PBE predicts that Rb2Se (space group P42/mnm) has a theoretical minimum vertical gap between the valence and conduction bands of 1.18 eV.
HSE06 predicts that Ca2La2Cu4O9 (space group C2/m, no. 12) has a theoretical minimum vertical gap between the valence and conduction bands of 2.88 eV.
HSE06 gives CuGaI4 (space group I-4, no. 82) a theoretical minimum vertical gap between the valence and conduction bands of 2.91 eV.
HSE06 gives indium(III) telluride (space group Imm2, no. 44) a theoretical minimum vertical gap between the valence and conduction bands of 0.98 eV. As measured, In2Te3 (F-43m) has a smallest direct gap of 1.14 eV (298 K).